1. davemaoite (calcium metasilicate) [Pm-3m]: r²SCAN+D3(BJ) unit cell volume 45.09 Å³, number of formula units Z 1